Q: What does phonons alone in r2SCAN, at 300 K give for scandium aluminum boride (ScAlB$_4$) (space group No. 65) (spin-orbit: if heavy)?
A: The phonon-limited electrical resistivity at room temperature is 12.42 micro-ohm cm and the conduction-electron mean free path at room temperature calculated with r2SCAN plus any correction for spin-orbit interaction is 17.4 nm.